TaNb3C2N2 (I4/mmm) was studied in PET-OMat-S (machine-learned potential), where its unit-cell volume equals 179.0 Å³, its number of atoms in the cell equals 16 and its volume per atom equals 11.18 Å³.
Within PBE0, Cs2 Li1 O4 Ta1 (Pm3̄n, No. 223) is found to have a unit cell volume of 1274 Å³, a number of atoms in the cell of 48 and a volume per atom of 26.54 Å³.
Ag1 P1 Pt5 (P4/mmm, No. 123) was studied in r2SCAN+rVV10, where its unit cell volume equals 107.5 Å³ and its number of atoms in the cell equals 7.
Within MACE-MPA-0 (machine-learned potential), Hf3Cr2N5 (R-3m) is found to have a unit-cell volume (hexagonal axes, Z = 3) of 309.5 Å³.
HfZr3Pd4Cu4In4 (P-43m) was studied in GGA-PBEsol, where its unit-cell volume equals 267.2 Å³ and its number of atoms in the cell equals 16.
K2HgSe2 (I4/mmm) was studied in r2SCAN meta-GGA, where its volume of the unit cell equals 379.9 Å³ and its number of formula units Z equals 2.
Within r2SCAN meta-GGA, Zr2Ag (I4/mmm) is found to have a cell volume of 127.8 Å³ and a number of atoms in the cell of 6.
Co3 Fe2 Pt3 (P4mm, No. 99) was studied in MACE-MPA-0 (machine-learned potential), where its cell volume V equals 106.1 Å³ and its number of atoms in the cell equals 8.
Ge7Si (Cmm2) was studied in GGA-PBE, where its unit-cell volume equals 767.5 Å³, its number of formula units Z equals 4 and its volume per atom equals 23.98 Å³.
Within r2SCAN meta-GGA, α-beryllium dihydride (Ibam, No. 72) is found to have a unit cell volume (Z = 12) of 280.4 Å³.
Cu1 In1 Sn1 (I4mm, No. 107) was studied in rev-vdW-DF2, where its conventional cell volume equals 126.5 Å³, its number of atoms in the cell equals 6 and its volume per atom equals 21.09 Å³.
Ga3AlN4 (Pmc21) was studied in PET-OMAD-S (machine-learned potential), where its unit-cell volume (16 atoms) equals 178.4 Å³ and its volume per atom equals 11.15 Å³.